First-principles data

crystal; space group; observed; method; remark; bulk over shear modulus; longitudinal sound speed [km/s]; transverse sound speed [km/s]; mean sound speed [km/s]; Debye temperature [K]; minimum lattice thermal conductivity [W/(m K)]
Al₄ZnNi₅; P4/mmm; -; r²SCAN; metallic, and in good metals electrons carry most of the heat; 2.37; 6.43; 3.34; 3.74; 490; 1.4
Ho₂SiO₄Se; Pbcm; -; r²SCAN; -; 1.76; 5.37; 3.05; 3.39; 421; 1.1
AlZn₂LaGe; P4/nmm; -; r²SCAN; metallic, and in good metals electrons carry most of the heat; 1.57; 4.92; 2.89; 3.20; 354; 0.82
3R-MoS₂; R3m; "MoS2 (P63/mmc): Debye temperature 290 K; MoS2 (molybdenite, P63/mmc): longitudinal speed of sound 3.9 km/s, transverse speed of sound 1.85 km/s"; r2SCAN+rVV10; -; 1.46; 4.73; 2.83; 3.13; 356; 0.84
SrPd2InGe; P4/nmm; -; r²SCAN; metallic, and in good metals electrons carry most of the heat; 3.38; 3.95; 1.82; 2.05; 220; 0.55
CoMn2(PO4)3; P-1; -; r2SCAN+U; -; 2.49; 7.92; 4.05; 4.54; 595; 1.7
TaWSi; Pnma; -; r²SCAN; metallic, and in good metals electrons carry most of the heat; 2.25; 5.34; 2.82; 3.16; 378; 0.99
CH2N4; P1; -; r2SCAN+rVV10; -; 2.14; 4.28; 2.30; 2.57; 354; 1.1
Ba12Pt5As; C2/m; -; r2SCAN+rVV10; metallic, and in good metals electrons carry most of the heat; 2.64; 2.09; 1.05; 1.18; 98; 0.18
Tc₁₂NaBr₂₅; P1̄; -; r2SCAN+rVV10; -; 2.06; 2.27; 1.23; 1.37; 134; 0.28
Co₂CeGe₂; I4/mmm; -; r²SCAN; metallic, and in good metals electrons carry most of the heat; 1.71; 4.94; 2.83; 3.14; 367; 0.91
MnCoMg₆O₈; P4/mmm; -; r2SCAN+U; -; 1.46; 8.77; 5.24; 5.80; 813; 2.4
Na4CaSi2Se6; C2; -; r²SCAN; -; 1.50; 3.92; 2.33; 2.58; 263; 0.56
AlPtBiO₆; P3̄1c; -; r²SCAN; -; 1.62; 5.76; 3.35; 3.71; 496; 1.4
V2W3Mo4; P-3m1; -; r²SCAN; metallic, and in good metals electrons carry most of the heat; 2.25; 5.87; 3.10; 3.47; 417; 1.1
GaCuPt₂; Cmmm; -; r²SCAN; metallic, and in good metals electrons carry most of the heat; 3.09; 4.42; 2.10; 2.36; 292; 0.83
Sn₂InBr₅; I4/mcm; -; r2SCAN+rVV10; -; 1.76; 2.52; 1.43; 1.59; 152; 0.31
FePdPtCu; I-4m2; -; r²SCAN; metallic, and in good metals electrons carry most of the heat; 2.65; 4.85; 2.43; 2.72; 340; 0.95
SnAuLaTe₃; P2₁/m; -; r2SCAN+rVV10; -; 2.12; 2.95; 1.59; 1.77; 167; 0.34
Ca2PdPtGe4; Amm2; -; r²SCAN; metallic, and in good metals electrons carry most of the heat; 2.42; 3.89; 2.01; 2.25; 249; 0.61
Mg₃Si₄O₁₂H₂; P1̄; -; r2SCAN+rVV10; -; 1.67; 6.07; 3.50; 3.89; 527; 1.5
Ga₂Cu₂Ni₅; C2/m; -; r²SCAN; metallic, and in good metals electrons carry most of the heat; 2.87; 5.41; 2.64; 2.96; 393; 1.2
Sn₂RhSc₈; Immm; -; r²SCAN; metallic, and in good metals electrons carry most of the heat; 1.84; 5.16; 2.90; 3.23; 341; 0.77
C₁₂H₁₀Eu₂O₁₆; P1̄; -; r2SCAN+rVV10; -; 2.14; 4.94; 2.65; 2.96; 408; 1.2